Computed values

Crystal  Space group  System  Functional  Result
MgB2O4(40-1) slab  C2/c, no. 15  O termination above BO  DFT-r2SCAN  surface energy per unit area 0.98 J m-2
Cu2CdSiTeS3  Cm, no. 8  -  AMSET without the carriers' screening of phonons (r2SCAN's bands fitted to HSE06's, with spin-orbit coupling)  polar optical phonon (POP) fraction of intrinsic hole scattering at 600 K 93 %; best-to-worst-axis S²σ ratio at 600 K from AMSET, at the hole concentration that maximises the best-axis S²σ 5.0; (S²σ)_max for hole doping along the highest-PF axis (AMSET, T = 600 K) 34.5 μW/(cm K²); p-type conductivity at p = 10¹⁹ cm⁻³ and 600 K (AMSET) 15 S/cm; AMSET-calculated mobility at 600 K for a hole concentration of 10¹⁹ cm⁻³ 10 cm2/V·s